| compound | space group | method | result |
|---|---|---|---|
| ScIBr2 | C2/m | r²SCAN+rVV10 | Sc–Br nearest-neighbor distance 2.65 Å; Sc–I nearest-neighbor distance 2.88 Å |
| BaPtS6 | P-1 | r²SCAN+rVV10 | S–S nearest-neighbor distance 2.04 Å; Pt–S nearest-neighbor distance 2.34 Å; Ba–S nearest-neighbor distance 3.11 Å |
| Sc2HfNi4Ge4 | Immm | r2SCAN | Ni–Ge nearest-neighbor distance 2.38 Å; Hf–Ge nearest-neighbor distance 2.76 Å; Sc–Ge nearest-neighbor distance 2.78 Å |
| BaFe8As4 | I4/m | r2SCAN | Fe–As nearest-neighbor distance 2.45 Å; Fe–Fe nearest-neighbor distance 2.45 Å; Ba–As nearest-neighbor distance 3.35 Å |
| MgZnAl14 | Amm2 | r2SCAN | Al–Al nearest-neighbor distance 2.80 Å; Zn–Al nearest-neighbor distance 2.80 Å; Mg–Zn nearest-neighbor distance 2.82 Å |
| Fe3Ni12Pd | P4/mmm | r2SCAN | Fe–Ni nearest-neighbor distance 2.45 Å; Ni–Ni nearest-neighbor distance 2.47 Å; Ni–Pd nearest-neighbor distance 2.51 Å |
| TaFeCoNi | Pmmm | r2SCAN | Fe–Ni nearest-neighbor distance 2.57 Å; Ta–Co nearest-neighbor distance 2.57 Å |
| RbMgHgBr5 | C2/c | r²SCAN+rVV10 | Mg–Br nearest-neighbor distance 2.60 Å; Hg–Br nearest-neighbor distance 2.63 Å; Rb–Br nearest-neighbor distance 3.35 Å |
| La4IrIn | C2/c | r2SCAN | La–Ir nearest-neighbor distance 2.88 Å; La–In nearest-neighbor distance 3.33 Å |
| La2Co2SnC | Immm | r2SCAN | Co–C nearest-neighbor distance 1.75 Å; Co–Sn nearest-neighbor distance 2.57 Å; La–C nearest-neighbor distance 2.78 Å |
| CsICl4 | C2/c | r²SCAN+rVV10 | I–Cl nearest-neighbor distance 2.52 Å; Cs–Cl nearest-neighbor distance 3.49 Å |
| LaFeIrO6 | P312 | r²SCAN+U | Ir–O nearest-neighbor distance 1.93 Å; Fe–O nearest-neighbor distance 2.01 Å; La–O nearest-neighbor distance 2.44 Å |